r2SCAN+rVV10 predicts that InSnGeTe in P-3m1 has a magnetic moment of 0.00 μB/atom.
Experimentally, bulk ScN (Fm-3m) has a band gap of 0.9 eV. HSE06 predicts that the (001) surface of rock-salt ScN in Fm-3m (9.0 Å film) has a calculated electronic band gap of 1.08 eV.
r2SCAN predicts that Si2O(PO4)2 in P-1 has a ρ of 3.10 g cm⁻³, an E_hull (compound itself excluded from the hull) of 59 meV/atom and an atomization energy per atom of 5.78 eV atom⁻¹.
HSE06 predicts that Zn2P2Se6 in R-3 has a calculated direct band gap of 2.37 eV.
r2SCAN gives Ti6IrSb in Pm-3 a ħω_p (r²SCAN) of 2.83 eV, a line resistivity at 8 nm linewidth and 300 K (square cross-section, r2SCAN) of 176.6 μΩ-cm, an electrical resistivity due to phonon scattering at 77 K, calculated with Ziman's formula and the r2SCAN functional of 28.10 μΩ-cm, a temperature coefficient of resistivity (TCR) due to electron-phonon scattering at 300 K, calculated with r2SCAN of 0.36 % per K, a τ_Drude(300 K) of 3.8 fs and a maximum-to-minimum directional resistivity ratio from the r²SCAN functional of 1.
r2SCAN+rVV10 gives Hg2SnSe4 in P-42m a calculated direct band gap of 0.58 eV.
r2SCAN predicts that Zr3V2Sn3B in P63/mcm has a maximum local magnetic moment of 2.02 Bohr magnetons, a net magnetization of 0.00 T, an absolute DOS spin polarization at E_F of 0.0 % and a lowest energy among non-FM spin configurations, referenced to FM of -233 meV per magnetic atom.
r2SCAN predicts that NiPdS2 in P-4m2 has a ρ of 5.55 g cm⁻³, an atomization energy per atom of 4.11 eV atom⁻¹ and a density of states at the Fermi level of 0.12 per eV per atom.